Calculated properties

According to r²SCAN and PBEsol+U, Zn2AlCr3Se8 (R-3m) has a highest infrared-active longitudinal optical mode frequency of 345 cm-1.